Simulation summary

## Ca3Ga2N4 (space group #15), H(i)
r2SCAN with HSE06 band edges results
(+1/-1) defect level above the top of the valence band: 1.98 eV
(+1/-1) defect level below the bottom of the conduction band: 1.20 eV